At the DFT (PBEsol) level, Li2InAlSeS3 (P1) (-0.8% biaxial strain in the (001) plane) shows a lowest zone-center optical phonon frequency (negative if imaginary) of 81.80 cm^-1.